Computed values

PET-OMat-S+D3(BJ) (machine-learned potential) run on Be1 Te4 Zn3 (I4̄2m) finished: cell volume = 422.9 Å³, number of formula units Z = 2, volume per atom = 26.43 Å³
DFT-LDA run on In3 N4 Ti1 (Pm3̄m) finished: cell volume (8 atoms) = 92.66 Å³
r2SCAN meta-GGA run on Pb3Yb4O12 (P-1) finished: cell volume = 256.7 Å³, number of atoms in the cell = 19
PBE+U run on Cr1 Li1 O2 (Fd3̄m) finished: cell volume = 576.6 Å³, number of formula units Z = 16, volume per atom = 9.010 Å³
PET-MAD-S 1.6 (machine-learned potential) run on Al1 As1 finished: cell volume = 183.4 Å³, number of atoms in the cell = 8, volume per atom = 22.92 Å³
r2SCAN meta-GGA run on Co1 K1 N1 (P2₁/c) finished: cell volume = 442.8 Å³, number of atoms in the cell = 24, volume per atom = 18.45 Å³
GGA-PBEsol run on NaCl-type CdSe finished: cell volume = 179.0 Å³, number of atoms in the cell = 8
DFT-LDA run on C12 Zr1 (Fm3̄m) finished: cell volume (52 atoms) = 352.1 Å³
r2SCAN meta-GGA run on half-Heusler LiInGe finished: cell volume (12 atoms) = 251.8 Å³
GGA-PBEsol run on Co1 Ge1 (P6₃/mmc) finished: cell volume = 52.80 Å³, number of formula units Z = 2, volume per atom = 13.20 Å³
GGA-PBEsol run on Al1 Cs1 Si1 (P6̄m2) finished: cell volume = 95.06 Å³, number of formula units Z = 1
BEEF-vdW run on orthorhombic SiP finished: cell volume (Z = 24) = 1074 Å³
r2SCAN meta-GGA run on Ba1 Bi4 Ca3 H4 Mg4 (I4mm) finished: cell volume = 743.4 Å³, number of atoms in the cell = 32, volume per atom = 23.23 Å³
r2SCAN meta-GGA run on Cu2 Ti3 (I4/mmm) finished: cell volume (10 atoms) = 147.4 Å³
rev-vdW-DF2 run on Br3 Rb1 Sn1 (Pnma) finished: cell volume (Z = 4) = 685.2 Å³
MS1 run on As3 Sc4 Se1 (Pm3̄m) finished: cell volume (Z = 1) = 165.7 Å³